Computed values

formula & space group & system & theory & remark & result \\
\hline
CsGdZnSe3 & Cmcm & - & HSE06 & - & calculated minimum direct band gap 3.09 eV \\
intermetallic Pd2NiGa & Fmmm & - & r2SCAN & metallic, and in good metals electrons carry most of the heat & B/G ratio 3.15; longitudinal sound velocity v_L 4.90 km s⁻¹; transverse wave speed c_T 2.31 km s⁻¹; average sound speed v_avg 2.60 km s⁻¹; Debye temperature θ_D 325 K; glass limit of κ_lat 0.93 W/(m K) \\
lithium orthogermanate & Cmcm & Li(i), optimal growth conditions for forming the defect & r2SCAN with HSE06 band edges & - & charge-state +1 formation energy (E_F at the VB maximum) -2.55 eV \\
Al2Si2O7 & C2/c & T/K = 300 & r2SCAN & - & lattice thermal conductivity (k_L) 22 W/(m K); isotopically pure lattice thermal conductivity 22 W/(m K); lattice thermal conductivity at a grain size of 100 nm 10 W/(m K); lattice thermal diffusivity 9.0 mm²/s; C_V 2.39 MJ/(m³ K); mode-heat-capacity-weighted average anharmonic linewidth as a percentage of frequency 0.75 \\
intermetallic Hf6CoZn2 & P-62m & Nb(Hf) (13-fold site), 16.7% Nb substitution & LDA & - & density of states within about 0.4 eV of the Fermi energy 1.108 states/eV per atom \\
SrHfPd2 & P4/mmm & - & r2SCAN & - & calculated energy gap including spin-orbit interaction 0.00 eV \\
fluoro-tremolite Ca2Mg5Si8O22F2 & - & conduction electrons & r2SCAN+SOC & - & Seebeck coefficient α for a doping density of 1e+18/cm³ at 600 K -488 uV/K; Seebeck coefficient α for a doping density of 1e+19/cm³ at 600 K -293 uV/K; Seebeck coefficient α for a doping density of 1e+20/cm³ at 600 K -120 uV/K \\
Pd(AsF6)2 & P-1 & - & r2SCAN+rVV10 & - & Pd 4d PDOS per atom integrated over occupied states 8.2; centroid of the occupied Pd 4d PDOS (E_VBM = 0) -1.17 eV; As 4s PDOS per atom integrated over occupied states 0.6; centroid of the occupied As 4s PDOS (E_VBM = 0) -9.70 eV; As 4p PDOS per atom integrated over occupied states 0.9; centroid of the occupied As 4p PDOS (E_VBM = 0) -5.87 eV \\
lutetium cadmium sulfide Lu2CdS4 & Fd-3m & T/K = 600 & r2SCAN & - & size of cubic forces relative to harmonic forces in per cent for classical thermal motion 28; percentage contribution of four-phonon processes to the scattering of heat-carrying phonons 17; percent of lattice heat conduction due to interband phonon tunneling 6 \\
nickel iron oxide NiFeO3 & R3 & - & r2SCAN+U and HSE06 & - & wavenumber of the most intense infrared band 474 cm-1; intensity of the strongest IR band 949 km/mol; sum of infrared (IR) band intensities 3478 km/mol; ω_LO,max 618 cm-1 \\
intermetallic Ba4YZn5 & P4/mmm & - & r2SCAN & - & L* value 78; colour parameter a* 2; CIELAB b* -7; metric chroma C*_ab 7 \\
cubic ZnIn2S4 & Fd-3m & - & r2SCAN & - & ε_s 13.0 \\